DFT results

1. Cd5SeS4 (R3m): HSE06 with spin-orbit coupling where it matters, at 300 K m*_DOS,h (HSE06) 0.90 m₀